Simulation summary

cubic perovskite TaNaO3 / MACE-MPA-0+D3(BJ) (machine-learned potential) / unit cell volume: 62.30 Å³ / number of atoms in the cell: 5 / volume per atom: 12.46 Å³
Hf2TiNiCu2Al3 (space group Amm2) / r²SCAN / conventional cell volume: 276.5 Å³ / number of atoms in the cell: 18
TiAlLiO4 (space group Imma) / r2SCANh / volume of the unit cell: 270.8 Å³ / number of formula units Z: 4 / volume per atom: 9.670 Å³
GaNbO4 (space group C2/m) / MACE-MPA-0 (machine-learned potential) / unit cell volume: 312.3 Å³ / number of atoms in the cell: 24